First-principles data

r2SCAN predicts that the NbB/CdZnTe2 (001) interface has an interfacial energy of 1.53 J m-2.